r²SCAN shifted to the HSE06 gap gives Rb₂Al₂V₂O₉ (space group P-1) a principal refractive index at 589 nm (axis inclined 45° to c) of 1.71, a n(589 nm) at 27° from the a axis of 1.73 and a principal refractive index at 589 nm (axis inclined 47° to c) of 1.80.
r²SCAN with hybrid band edges gives P₀.₈Hf₀.₂O₂.₄ in contact with GaN (remark: a learned potential made the glass) a valence band lineup (GaN measured from P₀.₈Hf₀.₂O₂.₄) of 1.113 eV.
HSE06 hybrid DFT gives the (0001) surface of trigonal YOF (F-terminated, with Y beneath, from the bulk band edges) a surface ionisation energy of 7.54 eV.
r2SCAN meta-GGA gives Cu₅Au₆Zn (space group Immm) a Drude plasma frequency of 8.39 eV, a √⟨v_F²⟩ of 11.8 ×10⁵ m/s, a product of resistivity and mean free path of 8.45 ×10⁻¹⁶ Ω m², a lowest plasma frequency ω_p of 8.06 eV, a Drude plasma energy (maximum over directions) of 8.71 eV and a product of resistivity and electron mean free path along the most favourable axis of 7.88 ×10⁻¹⁶ Ω m².